Simulation summary

Compound; Space group; Theory; Volume of the conventional unit cell [Å³]; Number of formula units Z; Volume per atom [Å³]
TaSbO5; Pm, #6; AM05; 98.85; 1; 14.12
Sc3BiO7; Cmcm; SevenNet-0 (machine-learned potential); 548.7; 4; 12.47